Simulation summary

Task: estimate the Boltzmann equation in r2SCAN result for ilmenite-type ZnTiO3 (temperature: 600).
Answer: r2SCAN BTE lattice thermal conductivity at 600 K, averaged over x, y and z 3.26 W m-1 K-1, 600 K lattice thermal conductivity (LTC) in the lowest-κ direction from r2SCAN Boltzmann transport calculations 2.79 W m-1 K-1, κ_L anisotropy (max/min) at 600 K from the r²SCAN phonon BTE 1.26, ⟨Γ/ω⟩ (phonon BTE, r2SCAN, 600 K) 7.24 % and wave-like tunneling fraction of the lattice thermal conductivity at 600 K from the Boltzmann transport equation with r2SCAN 26.37 %